Simulation summary

Co2B in P63/mmc; PBEsol+DMFT; electronic specific heat coefficient: 22.290 mJ/(mol K²); vs measured: Co2B (I4/mcm): Sommerfeld coefficient 13.401 mJ/(mol K²)
zirconium vanadium germanide (ZrVGe) in No. 139; PBEsol+DMFT; electronic specific heat coefficient: 5.082 mJ/(mol K²)
ErNiC2 in Amm2, (010) surface, 4.5 Å film; PBEsol+DMFT; electronic specific heat coefficient: 6.588 mJ/(mol K²)
Ni5Sn intermetallic in No. 65; PBEsol+DMFT; electronic specific heat coefficient: 28.722 mJ/(mol K²)
magnesium vanadium germanide (MgVGe) in No. 129, pressure: 4 GPa; PBEsol+DMFT; electronic specific heat coefficient: 4.257 mJ/(mol K²)
iron silicide (FeSi2) in No. 123, (101) surface plane, 4.8 Å thick; PBEsol+DMFT; electronic specific heat coefficient: 5.037 mJ/(mol K²)
TiTa2Al2 in P4/mbm, on the lattice of TiMo2Al2; PBEsol+DMFT; electronic specific heat coefficient: 7.865 mJ/(mol K²)
Pt2Nb2MoWS12 in C2; PBEsol+DMFT; electronic specific heat coefficient: 17.37 mJ/(mol K²)
TiIrAgAl6 intermetallic in No. 99; PBEsol+DMFT; electronic specific heat coefficient: 8.829 mJ/(mol K²)
tantalum niobium germanide (TaNb2Ge6) in No. 21; PBEsol+DMFT; electronic specific heat coefficient: 10.998 mJ/(mol K²)
Rh2CuAl intermetallic in No. 123; PBEsol+DMFT; electronic specific heat coefficient: 12.600 mJ/(mol K²)
RuIrO4 in I41md; PBEsol+DMFT; electronic specific heat coefficient: 10.458 mJ/(mol K²)
strontium palladium phosphide (SrPdP) in No. 109, ε = -1.5% along [100], all other strain components zero; PBEsol+DMFT; electronic specific heat coefficient: 2.865 mJ/(mol K²)
yttrium cobalt phosphide (YCo2P2) in No. 139, -1.6% (100) biaxial strain; PBEsol+DMFT; electronic specific heat coefficient: 26.700 mJ/(mol K²)
zirconium chromium nitride (Zr5CrN6) in No. 12, fixed Ti5CrN6 cell; PBEsol+DMFT; electronic specific heat coefficient: 23.72 mJ/(mol K²)
LaRhGa in P4/nmm, (100) surface, 6.4 Å film; PBEsol+DMFT; electronic specific heat coefficient: 5.610 mJ/(mol K²)